Computed values

HfZr₂Fe₉ (R-3m, no. 166) was studied in r2SCAN, where its elastic constant C11 equals 280 GPa, its elastic constant C12 equals 95.2 GPa, its elastic constant C13 equals 90.9 GPa, its elastic constant C33 equals 290 GPa, its elastic constant C44 equals 77.3 GPa and its elastic constant C14 equals 8.8 GPa.

Mn2V3O8 (P63) (double counting: following, bands: pbesol, kelvin: 600) was studied in PBEsol+DMFT at 600 K, where its proportion of states on the magnetic ions at the poorer edge of the DMFT band gap, defined as 0 if the gap is absent or set by a broad band equals 0.00 %.

Within r2SCAN, Nb₄Co₂C (Fd-3m, no. 227) is found to have a number of electrons in occupied 4d states per Nb atom of 4.2, a centroid of the occupied Nb 4d PDOS (E_F = 0) of -2.46 eV, a number of electrons in occupied 3d states per Co atom of 7.7, a centroid of the occupied Co 3d PDOS (E_F = 0) of -2.33 eV, a number of electrons in occupied 2p states per C atom of 3.2 and a centroid of the occupied C 2p PDOS (E_F = 0) of -4.08 eV.

Within r2SCAN, YSnS (P4/nmm, no. 129) is found to have an E_f of -1.48 eV per atom.

Within HISS, KHI₂ (R-3m, no. 166) is found to have a C13 of 7.22 GPa, a C33 of 17.54 GPa, a C44 of 1.01 GPa, a Poisson's ratio (Voigt–Reuss–Hill average) of 0.422, a longitudinal sound velocity v_l (polycrystalline) of 1.884 km/s and an aggregate shear-wave velocity V_S of 0.692 km/s.

Within r2SCAN, Al₂WSiON₄ (P3m1, no. 156) is found to have a magnetic moment per atom of 0.00 μB per atom.

CsAg(NO₃)₂ (C2/m, no. 12) was studied in r2SCAN, where its r2SCAN E_g w/o SOC equals 3.04 eV.

TiRu2 (Fd-3m) (on the lattice of TiCo2) was studied in SevenNet-0 (machine-learned potential) (remark: without LO-TO splitting), where its highest Γ-point phonon frequency equals 466 cm^-1.

Se_Sn⁰ in Pb₂SnSeTe₂ (P3m1, no. 156) (24-atom cell, from the pure elements) was studied in PBEsol (remark: doubtful), where its formation energy E_f equals 1.96 eV.

CsCl-type HfPt was studied in r2SCAN, where its modulus of elasticity in shear equals 36.5 GPa, its elastic modulus equals 103 GPa, its Poisson's ratio equals 0.41, its mass density equals 17 g/cm3, its B equals 193 GPa and its universal elastic anisotropy (A_U) equals 0.59.

Within PBEsol+DMFT, La₂PdPtGa₂N₂ (P2₁/m, no. 11) (2 + 2 superlattice) is found to have a largest local d moment surviving at long times in the paramagnet of 0.005 Bohr magnetons, a max. instantaneous d moment of 0.743 Bohr magnetons and a quasiparticle mass enhancement of 1.004.

Within OFR2, K₂NaIrH₆ (Fm-3m, no. 225) (+0.8% biaxial strain in the (110) plane) is found to have a theoretical band gap of 2.65 eV.

Within r2SCAN with HSE06 band edges, V_S in Sr₂Zn₂O₂SeS (P3m1, no. 156) (in the growth that favours it most) is found to have a formation energy for E_F in the middle of the band gap of 1.82 eV.

Pd8Al2Te (C2/m) was studied in r2SCAN, where its shortest Pd–Al bond length equals 2.45 Å and its shortest Pd–Te bond length equals 2.67 Å.

Tm₆UO₁₂ (R-3, no. 148) was studied in r2SCAN (remark: 4f levels left out), where its energy above the convex hull equals 0.0 meV/atom and its mass density equals 9.44 g/cm3.

Sr2SnSi2 (Cmmm) was studied in r2SCAN, where its bulk modulus B_0 equals 47 GPa.